Task: estimate the PBEsol+DMFT result for hexagonal Fe₂GaC (P-6m2, #187) (-3% biaxial (10-10) strain at constant perpendicular cell length).
Answer: linear specific heat coefficient γ 25.776 mJ/(mol K²)

Task: estimate the PBEsol+DMFT result for BaRuZnGe2 (I-4m2).
Answer: linear specific heat coefficient γ 7.400 mJ/(mol K²)

Task: estimate the PBEsol+DMFT result for cubic Mo₄Cr₃WMn₄Ga₄ (P-43m, #215).
Answer: linear specific heat coefficient γ 114.88 mJ/(mol K²)

Q: What does PBEsol+DMFT give for LaRuGeN (P4/nmm)?
A: The linear specific heat coefficient γ is 3.520 mJ/(mol K²).

Task: estimate the PBEsol+DMFT result for TiIn (P4/mmm).
Answer: linear specific heat coefficient γ 5.512 mJ/(mol K²)

Task: estimate the PBEsol+DMFT result for tetragonal NiAgGa₄ (P4/mmm, #123).
Answer: linear specific heat coefficient γ 5.124 mJ/(mol K²)

Task: estimate the PBEsol+DMFT result for rutile niobium dioxide (NbO2) (lattice fixed to that of MoO₂).
Answer: linear specific heat coefficient γ 10.731 mJ/(mol K²)

Q: What does PBEsol+DMFT give for orthorhombic Pd₄Pt (Fmmm, #69)?
A: The linear specific heat coefficient γ is 24.795 mJ/(mol K²).

Task: estimate the PBEsol+DMFT result for Nb4N3 (R-3m).
Answer: linear specific heat coefficient γ 8.162 mJ/(mol K²)

Task: estimate the PBEsol+DMFT result for Zr2TiCu3 (P4/mmm).
Answer: linear specific heat coefficient γ 23.274 mJ/(mol K²)

Q: What does PBEsol+DMFT give for tetragonal CrRh₄ (I4/m, #87) (under uniaxial strain of -1% in the [100] direction)?
A: The linear specific heat coefficient γ is 32.400 mJ/(mol K²).

Q: What does PBEsol+DMFT give for ThCr2Si2-type HoFe₂Si₂?
A: The linear specific heat coefficient γ is 14.840 mJ/(mol K²).

Q: What does PBEsol+DMFT give for tetragonal RuCoNiAl (I-4m2, #119)?
A: The linear specific heat coefficient γ is 29.072 mJ/(mol K²).

Q: What does PBEsol+DMFT give for tetragonal NbIr₃Al₂ (P4/mmm, #123)?
A: The linear specific heat coefficient γ is 4.314 mJ/(mol K²).

Task: estimate the PBEsol+DMFT result for monoclinic Y₂Cr₂C₃ (C2/m, #12).
Answer: linear specific heat coefficient γ 13.307 mJ/(mol K²)

Q: What does PBEsol+DMFT give for LaNi4Al2 (I4/mmm)?
A: The linear specific heat coefficient γ is 14.392 mJ/(mol K²).